Simulation summary

Crystal  Theory  Remark  Ideal work of separation (W_sep) [J m-2]
Pnma IrSi(010) on P-3m1 CaCd2P2(10-11)  r2SCAN+rVV10  this method failed a lab check: work of separation  1.44